1. calcium zinc fluoride (CaZn2F6) (space group P-31m, trigonal): r²SCAN+rVV10 unit cell volume 115.2 Å³, number of formula units Z 1, volume per atom 12.80 Å³